Calculated properties

MgTa2O6 (magnesium tantalate) in Pbcn, Al substitutional on Mg by r2SCAN with HSE06 band edges (remark: further charges may be stable) → emission width at 300 K (hole capture at charge 0) 0.70 eV
CaB4S7 in Pmn21, N substitutional on S, site multiplicity 4, Wyckoff letter b, coordinates 0.24, 0.84, 0.51 by r2SCAN with HSE06 band edges (remark: further charges may be stable) → emission width at 300 K (electron capture at charge 0) 0.38 eV
CsSbH2Cl8 in P-1, H monovacancy by r2SCAN+rVV10 with HSE06 band edges → emission width at 300 K (hole capture at charge -1) 0.39 eV
Cu2MgSiSe3S in Cm, Co substitutional on Mg by r2SCAN with HSE06 band edges → emission width at 300 K (hole capture at charge -1) 0.24 eV
rhombohedral lanthanum aluminate in R-3c, Cr substitutional on Al by r2SCAN with HSE06 band edges → emission width at 300 K (electron capture at charge +1) 0.65 eV